| compound | symmetry | method | shortest Sr–Ir bond length [angstrom] | shortest Ba–Sr bond length [angstrom] |
|---|---|---|---|---|
| monoclinic BaSr$_4$Ir | #15 | r²SCAN | 2.88 | 4.36 |